{"compound": "SrSc2O4", "space_group": "Cmcm", "method": "r²SCAN", "r2SCAN gap without the coupling [eV]": 3.32}
{"compound": "La8As3Se4S", "space_group": "R-3m", "method": "r2SCAN+rVV10", "quadrupole coupling size (S) [MHz]": 0.887, "highest NQR line (S) [MHz]": 0.443}
{"compound": "zinc monoarsenide", "space_group": "Pbca, no. 61", "method": "HSE06 with spin–orbit coupling", "undoped conductivity over relaxation time (600 K) [×10¹⁸ per Ω m s]": 0.0014, "undoped conductivity over relaxation time (900 K) [×10¹⁸ per Ω m s]": 0.046}
{"compound": "ordered Cu4Se1.5S1.5", "space_group": "R-3m, no. 166", "method": "r²SCAN", "states at the Fermi level [per eV per atom]": 0.25}